Calculated properties

Zn2HgBa [R3m, rhombohedral], on the lattice of BaMgZn2 by DFT (LDA) -> density of states N(E) averaged over approximately EF ± 0.2 eV 0.775 states/eV per atom, Fermi velocity averaged over the Fermi surface 4.603 10⁵ m/s
Ni3Nb2Mg [P4/mmm, tetragonal], on the lattice of MgNb2Ir3 by WC -> density of states N(E) averaged over approximately EF ± 0.2 eV 1.111 states/eV per atom
Ir2Mo (101) surface [I41/amd, tetragonal], 7.6 Å film by SCAN+rVV10 -> density of states N(E) averaged over approximately EF ± 0.2 eV 0.997 states/eV per atom
B2 AlNi, -2% uniaxial strain along [110] by DFT (LDA) -> density of states N(E) averaged over approximately EF ± 0.2 eV 0.394 states/eV per atom, Fermi velocity averaged over the Fermi surface 7.278 10⁵ m/s, strain energy 3.957 meV/atom, stress along the uniaxial loading direction (positive for tension) -5.202 GPa
Ni2ScSb [Fm-3m, cubic] by LDA (VWN) -> density of states N(E) averaged over approximately EF ± 0.2 eV 0.481 states/eV per atom, Fermi velocity averaged over the Fermi surface 3.765 10⁵ m/s
PtCuSb (110) surface [F-43m, cubic], 10.7 Å film by HSEsol -> density of states N(E) averaged over approximately EF ± 0.2 eV 0.398 states/eV per atom
Al5IrFe4 [P4/mmm, tetragonal], +1.6% biaxial strain in the (001) plane, other dimensions held by DFT (PBEsol) -> density of states N(E) averaged over approximately EF ± 0.2 eV 0.926 states/eV per atom, spin polarization near the Fermi level -71.18 %, largest atomic spin magnetic moment 0.772 μ_B, strain energy 8.711 meV/atom, ⟨σ∥⟩ (tension positive) 6.751 GPa
PdPtNiSi3 [P4mm, tetragonal], at 20 GPa by rSCAN -> density of states N(E) averaged over approximately EF ± 0.2 eV 0.236 states/eV per atom